Computed values

CsPbDyI6 (P312, trigonal) by DFT-HSE06 (remark: 4f levels left out) -> computed band gap 4.00 eV
LaNi5Si3 (Cmcm) by DFT-r2SCAN -> mean Bader charge (La) 1.58 e, mean Bader charge (Ni) -0.43 e, mean Bader charge (Si) 0.19 e
YNi5As2 (Immm, orthorhombic) by DFT-r2SCAN -> computed band gap 0.00 eV
HfTi4MoSi4 (P4/m), -1.2% uniaxial strain along [110] by MACE-MPA-0 (machine-learned potential) -> volume 15.4 Å³ per atom
CsAuHgTe2 (Cmme, orthorhombic) by DFT-HSE06 -> computed band gap 1.48 eV
Sn2SeS (R3m) by r²SCAN+rVV10 -> magnetic moment 0.00 μB per atom
K3InSi2O7 (P6_3/mmc, hexagonal) by r²SCAN shifted to the HSE06 gap -> refractive index at 589 nm (across c) 1.62, refractive index at 589 nm (along c) 1.63
BaZn2(AsO4)2 (P2_1/c, monoclinic), H_{i} center, optimal growth conditions for forming the defect by r²SCAN with HSE06 band edges -> formation energy with Fermi level at valence band top (charge +1) -2.21 eV, formation energy with Fermi level at valence band top (charge 0) 1.89 eV, formation energy with Fermi level at valence band top (charge -1) 5.25 eV